Formula & Symmetry & Theory & Conventional cell volume (hexagonal axes) [Å³] & Number of atoms in the cell \\
\hline
Ta2W3Mo2 & No. 166 & DFT (PBEsol) & 336.5 & 21 \\